1. Sc$_3$HfPd$_4$ [R-3m, #166]: r2SCAN meta-GGA ε″ (interband, 3 eV) 4.3, ε″ (interband, 5 eV) 14
2. antimony(III) selenide (Sb$_2$Se$_3$) [C2/m, #12]: r2SCAN+rVV10 heat of formation -0.27 eV atom⁻¹; vs measured: Sb2Se3 (orthorhombic, Pnma): formation enthalpy -127.6 kJ/mol (298 K)